Computed values

Within BEEF-vdW, a La_Zr center in ZrS3 in P2_1/m, monoclinic (site fraction 1/8) (remark: doubtful: the k-points may have missed a band edge, or a crossing of bands) is found to have a calculated occupied-unoccupied gap of 0.105 eV.